First-principles data

r²SCAN predicts that CoNiSn [P63/mmc] has a total magnetic moment of 0.00 μB per formula unit. r2SCAN+rVV10 predicts that PbCdTeO6 [No. 149] has a total magnetic moment per formula unit of 0.00 μB. HSE06 predicts that CaInGaO4 [No. 14] has a total spin moment of 0.00 μB per formula unit. r²SCAN predicts that VO2 [I-4m2] has a total spin moment per formula unit of 0.00 μB. optB86b-vdW gives honeycomb Na2IrO3 a total spin moment per formula unit of 1.03 μB. r²SCAN gives GdTiGe [No. 139] a magnetic moment per formula unit of 9.00 μB. r²SCAN predicts that ScFe6Sn6 [No. 191] has a total magnetic moment of 0.00 μB per formula unit. PBE gives LaGeBi [No. 63] a net moment of 0.00 μB/formula unit. r²SCAN gives Rb3CrO4F [No. 140] a total magnetic moment of 0.00 μB per formula unit. r²SCAN gives SrEuNI [C2/m] a magnetic moment of 7.0 μB per formula unit. r2SCAN+rVV10 gives NiP2Se7 [No. 2] a total spin moment per formula unit of 0.00 μB. r2SCAN+rVV10 predicts that Hg3CdO4 [C2] has a total magnetic moment per formula unit of 0.00 μB.